Calculated properties

Q: What does revPBE+D3 give for perovskite KCuF$_3$ in I4/mcm, no. 140?
A: The spin moment of Cu is 0.61 μB.
As measured, it has an ordered moment of 0.48 μB (polytype a, for Cu).

Q: What does DFT-PBEsol give for francisite (BiCu$_3$O$_2$(SeO$_3$)$_2$Cl)?
A: The spin moment of Cu is 0.55 μB.